Simulation summary

Lu₁₂Ni₅Ga₂ (#44)
functional: r2SCAN
unit cell volume (38 atoms): 835.2 Å³
volume per atom: 21.98 Å³

Ca₂Al₂Se₅ (#164)
functional: SevenNet-l3i5+D3(BJ) (machine-learned potential)
unit-cell volume (Z = 1): 229.4 Å³

Fe2RuGe7 (I4/mmm)
functional: r2SCAN
volume of the conventional unit cell: 608.8 Å³
number of atoms in the cell: 40

CeGe2O6 (C2/c)
functional: r2SCAN
unit cell volume (36 atoms): 556.6 Å³

Y₃LuNi₁₆Cd₄ (#215)
functional: MACE-MPA-0 (machine-learned potential)
unit cell volume: 348.2 Å³
number of atoms in the cell: 24

Ni₃RuSi₂ (#26)
functional: r2SCAN
unit cell volume: 137.3 Å³
number of formula units Z: 2
volume per atom: 11.44 Å³

KMnSe₂ (#119)
functional: PBE
unit-cell volume (Z = 2): 216.2 Å³
volume per atom: 27.02 Å³

Ti₂CO₂ (#59)
functional: r²SCAN+rVV10
unit cell volume: 108.7 Å³
number of formula units Z: 2

barium metaniobate (#123)
functional: MACE-MPA-0 (machine-learned potential)
unit cell volume: 133.3 Å³
number of atoms in the cell: 9

Mg₂ZrO₄ (#74)
functional: PBEsol
cell volume: 330.0 Å³
number of atoms in the cell: 28

CoNiB2 (C2/m)
functional: PET-OMat-S (machine-learned potential)
cell volume (Z = 4): 126.6 Å³

MnPd₄Cu₃Ni (#42)
functional: PBEsol
volume of the unit cell (36 atoms): 464.6 Å³